Simulation summary

We ran r2SCAN on a dilute solid solution of ruthenium in Ni₂Si (dinickel silicide) in Pnma (remark: it replaces Ni; with a chemical potential of -0.64 eV for the replaced atom) and found that its ΔH_sol (elemental solute reference) is -0.58 eV.